## Zr2NH (#156)
DFT (PBEsol) results
conventional cell volume (4 atoms): 49.04 Å³
volume per atom: 12.26 Å³

## RuMo (P4/mmm)
DFT (PBEsol) results
unit cell volume (2 atoms): 28.72 Å³
volume per atom: 14.36 Å³